DFT results

Task: estimate the DFT (r2SCAN) result for tetragonal Cs₃AuCl₂ (space group No. 123).
Answer: crystallographic density Dx 5.03 g/cm^3, energy above the convex hull of competing phases 7 meV atom⁻¹ and energy of cohesion 2.96 eV per atom

Q: What does DFT (r2SCAN) give for orthorhombic RbTiF₅ (space group No. 74)?
A: The total magnetic moment per atom is 0.00 μ_B/atom.